DFT results

Ru on BeTe(110) by r2SCAN with HSE06 band edges (remark: this method failed a lab check: a barrier's change between two contacts on one III–V crystal; this method failed a lab check: a barrier's change between two nitrides or other such compounds on Si or Ge) → ΦBn 1.43 eV, ΦBp 0.98 eV
RbPuSe4 (P4/nbm) by r2SCAN+rVV10 → E above hull 11 meV per atom, cohesive energy of the solid 3.81 eV per atom, mass per unit volume 6.27 g/cm3, formation energy with SOC -1.235 eV per atom
Sn2AlZr5 (I4/mcm) by r²SCAN → plasma frequency 2.32 eV, RMS Fermi velocity 2.36 ×10⁵ m/s, ρλ 24.1 ×10⁻¹⁶ Ω m², lowest plasma frequency ωp 1.87 eV, largest principal plasma frequency 3.02 eV, product of bulk resistivity and mean free path (ρ0λ) along the optimal axis 15.4 ×10⁻¹⁶ Ω m²
double perovskite PtMgLa2O6, hydrogen interstitial (H(i)) by r2SCAN with HSE06 band edges → zero-phonon transition energy for hole capture by the q = -1 defect 2.13 eV, reorganization energy for hole capture by the q = -1 defect 1.15 eV, photoluminescence peak energy for radiative recombination of a valence-band hole with the defect in charge state -1 0.99 eV, free-to-bound emission linewidth at 300 K (hole capture in charge state -1) 0.69 eV
Au2RhCa8 (C2/m) by r²SCAN → resistivity × MFP, worst axis 28.6 ×10⁻¹⁶ Ω m²
Cu2Ba2AsSbF2 (P4mm), -1.2% (001) biaxial strain by r²SCAN → calculated Eg 0.00 eV
monoclinic zirconia, fluorine interstitial paired with a strontium-for-zirconium substitution (F(i)–Sr(Zr)) by HSE06 (remark: Sr_Zr–F_i(0) can rearrange into a lower defect; the host may rearrange around Sr_Zr–F_i(0); Sr_Zr–F_i can rearrange into a lower defect; the host may rearrange around Sr_Zr(+2); F_i(+1) can rearrange into a lower defect; F_i can rearrange into a lower defect) → association energy (Fermi level at the host's own trapped hole's level, positive means attraction) 0.97 eV
Al8Ag4CaSi(001) (P4mm) by r²SCAN → surface energy σ 1.03 J/m2
Ti2PBi (P63/mmc) by PET-MAD-S 1.6 (machine-learned potential) → Voigt–Reuss–Hill shear modulus 69.92 GPa, Young's modulus (Voigt–Reuss–Hill average) 172.5 GPa, elastic modulus C11 183.2 GPa, elastic modulus C12 63.94 GPa, elastic modulus C13 73.10 GPa, elastic modulus C33 184.7 GPa
stannite copper magnesium tin sulfide by r2SCAN with spin–orbit coupling (remark: The undoped crystal's own electrons and holes change the coefficient by 10 μV/K or more up to 10¹⁸ per cm³ at 600 K and up to 10¹⁹ at 900 K, and the second set's often at heavier doping and lower temperature too. Those values, of which some even have their sign reversed, hang on the gap, and on giving electrons and holes the same relaxation time. r2SCAN usually makes a gap too narrow. HSE06 gives these bands a gap of 1.47 eV) → intrinsic a-axis conductivity normalised by the relaxation time τ at 300 K 1.4e-05 ×10¹⁸ per Ω m s, intrinsic a-axis conductivity normalised by the relaxation time τ at 600 K 0.015 ×10¹⁸ per Ω m s, intrinsic a-axis conductivity normalised by the relaxation time τ at 900 K 0.20 ×10¹⁸ per Ω m s, relaxation-time-normalized electrical conductivity of the undoped crystal parallel to the c axis at 300 K 1.4e-05 ×10¹⁸ per Ω m s, relaxation-time-normalized electrical conductivity of the undoped crystal parallel to the c axis at 600 K 0.015 ×10¹⁸ per Ω m s, relaxation-time-normalized electrical conductivity of the undoped crystal parallel to the c axis at 900 K 0.20 ×10¹⁸ per Ω m s
Ga9Co3Gd2 (Cmcm) by r²SCAN → avg. Bader charge (Gd) 1.42 e, avg. Bader charge (Co) -0.54 e, avg. Bader charge (Ga) -0.14 e
BaPt2In5 (Immm) by r²SCAN → unscreened plasma energy of the conduction electrons 4.53 eV, minimum unscreened plasma energy over polarizations 3.93 eV, ħω of the lowest plasmon 11.59 eV, −ε1/ε2 at 633 nm 0.55, solar energy absorption of an opaque layer 37 %, VLT (10 nm film) 25 %
HgCdMg2Se4(11-20) (P3m1), 10.7 Å thin film by HSEsol → CBM depth below vacuum 4.10 eV
SrBa2O3 (Cmcm) by PBEsol → average high-frequency dielectric constant 4.493, zero-frequency electronic refractive index (directional average) 2.120
BN (F-43m), C on B's site next to C on B's site by HSE06 (remark: some electrons of C_B–C_B(-4) may be the host's own; C_B–C_B(-4) may not be converged) → association energy (Fermi level at the conduction band minimum, positive means attraction) 1.20 eV
Ta4Ti2C3P3 (C2/c) by r²SCAN → main component Vzz of the EFG tensor at Ti -0.65 ×10²¹ V/m², Ti quadrupolar asymmetry parameter ηQ 0.41, unsigned quadrupole coupling constant (QCC) of Ti 3.88 MHz, position of the highest-frequency peak in the titanium NQR spectrum 0.817 MHz
Pnma YF3(101) on P-3m1 ZrSe2(0001) by r2SCAN+rVV10 → separation work 0.25 J/m2, smallest cross-interface atomic separation 2.98 Å, interface dipole Δ 0.25 eV
Ca3RhGa3Ge2 (P-62m) by r²SCAN → calculated Eg 0.00 eV
GaCoHf4 (I422) by r²SCAN → Co-site μ_spin magnitude (incl. SOC) 1.05 μ_B, net spin moment with SOC 0.61 μB per formula unit
CaSnAs2O8 (C2/m) by vdW-DF-cx → E_form -1.66 eV per atom
SnCo4Mn4Ti4Ge3 (P-43m) by r²SCAN → E_form -0.28 eV per atom
ZrMn2CdO6 (R3) by PBEsol → lowest ω_opt(Γ) (< 0 if imaginary) 111.4 cm⁻¹
cubic cobalt aluminide (110)/orthorhombic InGaN2(100) [wurtzite (11-20)] junction by r2SCAN+rVV10 → smallest cross-interface atomic separation 2.05 Å, interface dipole Δ 0.19 eV
AsH (Ama2) by vdW-DF2 → lowest ω_opt(Γ) (< 0 if imaginary) 44.53 cm⁻¹